Computed values

With r2SCAN, we obtain for SrOs2P2 (space group I4/mmm, #139) a frequency of the highest phonon mode of 411 cm-1, an average phonon frequency of 213 cm-1, a Debye temperature θ_D from the average phonon frequency of 409 K, a widest phononic band gap of 144 cm-1, a zero-point energy of 39.6 meV per atom and a mass-specific isochoric heat capacity at 298 K of 0.211 J/g·K.

With r2SCAN, we obtain for Sr4AlTaO8 (space group Cmmm, #65) a frequency of the highest phonon mode of 854 cm-1, an average phonon frequency of 316 cm-1, a Debye temperature θ_D from the average phonon frequency of 607 K, a widest phononic band gap of 25 cm-1, a zero-point energy of 58.8 meV per atom and a mass-specific isochoric heat capacity at 298 K of 0.409 J/g·K.

With r2SCAN, we obtain for tristrontium uranate (space group P21/c, #14) a frequency of the highest phonon mode of 712 cm-1, an average phonon frequency of 269 cm-1, a Debye temperature θ_D from the average phonon frequency of 517 K, a widest phononic band gap of 48 cm-1, a zero-point energy of 50.1 meV per atom and a mass-specific isochoric heat capacity at 298 K of 0.353 J/g·K.

With r2SCAN, we obtain for HP-potassium triborate a frequency of the highest phonon mode of 1470 cm-1, a highest LO phonon frequency at Γ of 1464 cm-1, an average phonon frequency of 634 cm-1, a Debye temperature θ_D from the average phonon frequency of 1216 K, a widest phononic band gap of 74 cm-1 and a zero-point energy of 117.9 meV per atom.

Calculations on InGeTe3 (space group R-3, #148) with r2SCAN+rVV10 yield a frequency of the highest phonon mode of 285 cm-1, an average phonon frequency of 115 cm-1, a Debye temperature θ_D from the average phonon frequency of 221 K, a widest phononic band gap of 47 cm-1, a zero-point energy of 21.4 meV per atom and a mass-specific isochoric heat capacity at 298 K of 0.211 J/g·K.

Calculations on CaMg6ZnO8 (space group P4/mmm, #123) with r2SCAN yield a frequency of the highest phonon mode of 718 cm-1, a highest LO phonon frequency at Γ of 716 cm-1, an average phonon frequency of 356 cm-1, a Debye temperature θ_D from the average phonon frequency of 683 K, a widest phononic band gap of 18 cm-1 and a zero-point energy of 66.3 meV per atom.

Calculations on Ba2HoRuO6 (space group Fm-3m, #225) with r2SCAN yield a frequency of the highest phonon mode of 776 cm-1, an average phonon frequency of 290 cm-1, a Debye temperature θ_D from the average phonon frequency of 557 K, a widest phononic band gap of 107 cm-1, a zero-point energy of 54.0 meV per atom and a mass-specific isochoric heat capacity at 298 K of 0.323 J/g·K.

With r2SCAN, we obtain for potassium pentavanadate (space group P31m, #157) a frequency of the highest phonon mode of 1058 cm-1, a highest LO phonon frequency at Γ of 1056 cm-1, an average phonon frequency of 371 cm-1, a Debye temperature θ_D from the average phonon frequency of 712 K, a widest phononic band gap of 115 cm-1 and a zero-point energy of 69.0 meV per atom.

With r2SCAN, we obtain for FeCuSb (space group P4/nmm, #129) a frequency of the highest phonon mode of 255 cm-1, an average phonon frequency of 146 cm-1, a Debye temperature θ_D from the average phonon frequency of 280 K, a widest phononic band gap of 17 cm-1, a zero-point energy of 27.2 meV per atom and a mass-specific isochoric heat capacity at 298 K of 0.296 J/g·K.

With r2SCAN+rVV10, we obtain for CuZn2AlTe4 (space group I-42m, #121) a frequency of the highest phonon mode of 321 cm-1, a highest LO phonon frequency at Γ of 321 cm-1, an average phonon frequency of 145 cm-1, a Debye temperature θ_D from the average phonon frequency of 278 K, a widest phononic band gap of 97 cm-1 and a zero-point energy of 26.9 meV per atom.

With r2SCAN+rVV10, we obtain for ZnBeTe2 (space group Cm, #8) a frequency of the highest phonon mode of 485 cm-1, a highest LO phonon frequency at Γ of 476 cm-1, an average phonon frequency of 202 cm-1, a Debye temperature θ_D from the average phonon frequency of 387 K, a widest phononic band gap of 184 cm-1 and a zero-point energy of 37.5 meV per atom.

Calculations on wolframite-type scandium niobate (space group P2/c, #13) with r2SCAN yield a frequency of the highest phonon mode of 850 cm-1, a highest LO phonon frequency at Γ of 850 cm-1, an average phonon frequency of 380 cm-1, a Debye temperature θ_D from the average phonon frequency of 728 K, a widest phononic band gap of 0 cm-1 and a zero-point energy of 70.6 meV per atom.

Calculations on InGaSeS (space group P-3m1, #164) with r2SCAN+rVV10 yield a frequency of the highest phonon mode of 328 cm-1, an average phonon frequency of 172 cm-1, a Debye temperature θ_D from the average phonon frequency of 330 K, a widest phononic band gap of 36 cm-1, a zero-point energy of 32.0 meV per atom and a mass-specific isochoric heat capacity at 298 K of 0.314 J/g·K.

Calculations on Ca2ZnSb2 (space group Ibam, #72) with r2SCAN+rVV10 (remark: may be too low, without LO-TO splitting) yield a frequency of the highest phonon mode of 222 cm-1.

With r2SCAN+rVV10, we obtain for ZnSiSb2 (space group I-42d) a frequency of the highest phonon mode of 362 cm-1, a highest LO phonon frequency at Γ of 348 cm-1, an average phonon frequency of 178 cm-1, a Debye temperature θ_D from the average phonon frequency of 341 K, a widest phononic band gap of 114 cm-1 and a zero-point energy of 33.0 meV per atom.

With r2SCAN, we obtain for gadolinium pyrosilicate (space group P21/c, #14) a frequency of the highest phonon mode of 1126 cm-1, a highest LO phonon frequency at Γ of 1126 cm-1, an average phonon frequency of 435 cm-1, a Debye temperature θ_D from the average phonon frequency of 835 K, a widest phononic band gap of 167 cm-1 and a zero-point energy of 80.9 meV per atom.